Calculated properties

Hf2CTe (P63/mmc) by r2SCAN -> imaginary dielectric function ε2 (interband only) at 3 eV 8.9, imaginary dielectric function ε2 (interband only) at 5 eV 12
NiPt2Au (R-3m) by r2SCAN -> imaginary dielectric function ε2 (interband only) at 3 eV 13, imaginary dielectric function ε2 (interband only) at 5 eV 4.9
V5Mo4Cr (P4/mmm) by r2SCAN -> imaginary dielectric function ε2 (interband only) at 0.5 eV 88, imaginary dielectric function ε2 (interband only) at 0.75 eV 42, imaginary dielectric function ε2 (interband only) at 1 eV 30, imaginary dielectric function ε2 (interband only) at 1.25 eV 34, imaginary dielectric function ε2 (interband only) at 1.5 eV 30, imaginary dielectric function ε2 (interband only) at 2 eV 28
Ir3PdSn4 (P2/m) by r2SCAN -> imaginary dielectric function ε2 (interband only) at 3 eV 8.6, imaginary dielectric function ε2 (interband only) at 5 eV 10
YMg2Sb2 (P-3m1) by r2SCAN+rVV10 -> imaginary dielectric function ε2 (interband only) at 0.5 eV 0.47, imaginary dielectric function ε2 (interband only) at 0.75 eV 1.6, imaginary dielectric function ε2 (interband only) at 1 eV 3.3, imaginary dielectric function ε2 (interband only) at 1.25 eV 10, imaginary dielectric function ε2 (interband only) at 1.5 eV 6.8, imaginary dielectric function ε2 (interband only) at 2 eV 5.4
LaNi2GaSn (P4/nmm) by r2SCAN -> imaginary dielectric function ε2 (interband only) at 0.5 eV 67, imaginary dielectric function ε2 (interband only) at 0.75 eV 31, imaginary dielectric function ε2 (interband only) at 1 eV 22, imaginary dielectric function ε2 (interband only) at 1.25 eV 17, imaginary dielectric function ε2 (interband only) at 1.5 eV 18, imaginary dielectric function ε2 (interband only) at 2 eV 12
Zr2SnN (R-3m) by r2SCAN -> imaginary dielectric function ε2 (interband only) at 0.5 eV 53, imaginary dielectric function ε2 (interband only) at 0.75 eV 55, imaginary dielectric function ε2 (interband only) at 1 eV 39, imaginary dielectric function ε2 (interband only) at 1.25 eV 26, imaginary dielectric function ε2 (interband only) at 1.5 eV 21, imaginary dielectric function ε2 (interband only) at 2 eV 14
Li4Au5 (I4/mmm) by r2SCAN -> imaginary dielectric function ε2 (interband only) at 0.5 eV 41, imaginary dielectric function ε2 (interband only) at 0.75 eV 97, imaginary dielectric function ε2 (interband only) at 1 eV 39, imaginary dielectric function ε2 (interband only) at 1.25 eV 28, imaginary dielectric function ε2 (interband only) at 1.5 eV 25, imaginary dielectric function ε2 (interband only) at 2 eV 13
YCu2Al (Fm-3m) by r2SCAN -> imaginary dielectric function ε2 (interband only) at 3 eV 13, imaginary dielectric function ε2 (interband only) at 5 eV 8.8
Ca9In4N (I4/m) by r2SCAN -> imaginary dielectric function ε2 (interband only) at 3 eV 6.4, imaginary dielectric function ε2 (interband only) at 5 eV 3.9
YMgPtAu (F-43m) by r2SCAN -> imaginary dielectric function ε2 (interband only) at 0.5 eV 72, imaginary dielectric function ε2 (interband only) at 0.75 eV 39, imaginary dielectric function ε2 (interband only) at 1 eV 13, imaginary dielectric function ε2 (interband only) at 1.25 eV 7.1, imaginary dielectric function ε2 (interband only) at 1.5 eV 5.2, imaginary dielectric function ε2 (interband only) at 2 eV 4.5
MgCoRh2 (P4/mmm) by r2SCAN -> imaginary dielectric function ε2 (interband only) at 3 eV 12, imaginary dielectric function ε2 (interband only) at 5 eV 4.9